First-principles data

Ga2GeO4 [No. 40]; DFT-r2SCAN; max. polar LO freq. 916 1/cm
La2Ti3O9 [No. 176]; DFT-r2SCAN; principal EFG component V_zz at the La site 6.85 ×10²¹ V/m²; (V_xx − V_yy)/V_zz at the La site 0.00; absolute value of the nuclear quadrupole coupling constant of lanthanum 34.1 MHz; maximum lanthanum nuclear quadrupole resonance (NQR) frequency 7.31 MHz; principal EFG component V_zz at the Ti site 6.06 ×10²¹ V/m²; (V_xx − V_yy)/V_zz at the Ti site 0.04
ilmenite-type KSbO3, temperature: 300; Boltzmann equation in the hybrid HSE06; orientationally averaged κ_ph at T = 300 K from the BTE with HSE06 force constants 6.39 W/(m·K); κ_L along the lowest-κ_L direction (HSE06, 300 K) 2.38 W/(m·K); ratio of the largest to the smallest principal lattice thermal conductivity at 300 K calculated with the HSE06 hybrid functional 3.5; mean relative phonon linewidth at 300 K (HSE06) 1.7 %; proportion of lattice thermal conductivity due to interband phonon tunnelling at 300 K (Boltzmann transport, HSE06) 3.15 %
LiNpNSe [No. 166]; DFT-r2SCAN; electron DOS mass m_de 6.5 mₑ; N_c at 300 K 4.2e+20 per cm³; gap to the next-higher conduction band in the same spin channel 0.20 eV; hole effective mass 1.7 mₑ; density of states effective mass of holes 4.2 mₑ; effective density of states in the valence band at 300 K 2.2e+20 per cm³
CsKS [No. 216]; r2SCAN+D3(BJ); mean atomic volume 39.2 A^3/atom
BiCuS2 [Pnma]; r2SCAN+rVV10; magnetization M 0.00 Bohr magnetons per atom
Cs2UAs2O9 [No. 59]; r2SCAN shifted to the HSE06 gap; direct-transition absorption onset at α = 1 × 10⁴ cm⁻¹ 4.97 eV; theoretical E_onset − E_g 0.28 eV; direct-transition absorption onset at α = 10 × 10⁴ cm⁻¹ 5.77 eV; direct absorption coefficient at 589 nm 0.00 per μm; limiting efficiency of a 0.5-micrometre-thick solar cell based on the direct absorption spectrum 0.0 %
CsVF4 [No. 13], (010) surface, top layer Cs, then Cs and 4 F, from the bulk band edges; DFT-HSE06; surface electron affinity χ 1.00 eV
laurionite-type Pb(OH)Br; DFT-r2SCAN; 1D u_rms(Pb) at 298 K 0.146 angstrom; 1D u_rms(O) at 298 K 0.133 angstrom; 1D u_rms(H) at 298 K 0.223 angstrom; 1D u_rms(Br) at 298 K 0.148 angstrom
Gd2RuO6 [No. 15]; r2SCAN shifted to the HSE06 gap; refractive index at 589 nm in a direction 6° from the b axis 2.44; refractive index n for 589 nm light polarised at 11° to the c axis 2.53; 589 nm refractive index along an indicatrix axis inclined at 28° to a 2.64
Ba5Cu2In [I4/mcm]; DFT-r2SCAN; unscreened Drude plasma energy 1.75 eV; minimum unscreened ħω_p over polarizations 1.57 eV; ħω of the lowest plasmon 8.03 eV; LSPR quality factor −ε′/ε″ (λ = 633 nm) 0.48; solar absorptivity of the opaque material 43 %; VLT (10 nm film) 44 %
Cs2MgSe2 [Ibam]; r2SCAN+rVV10; compression modulus 22 GPa
Ga2Te2S [No. 9]; r2SCAN+rVV10; principal EFG component V_zz at the S site -11.5 ×10²¹ V/m²; (V_xx − V_yy)/V_zz at the S site 0.14; absolute value of the nuclear quadrupole coupling constant of sulfur 19.3 MHz; maximum sulfur nuclear quadrupole resonance (NQR) frequency 9.70 MHz
VCoGe [No. 129]; DFT-r2SCAN; density of states within about 0.4 eV of the Fermi energy 0.479 states/eV per atom; E − E(F-43m ordering) 387.6 meV per atom
MnAl [No. 51], (101) surface, top layer Al, then Mn and Al; DFT-r2SCAN; Δz of surface Al (positive away from the slab center) -0.08 angstrom
Mg2Cd3Se5 [I-4m2], Tb on Cd's site, site 4e at 0 0 0.2, in the growth that favours it most; r2SCAN+rVV10 with HSE06 band edges; E_form (E_F at midgap) 0.55 eV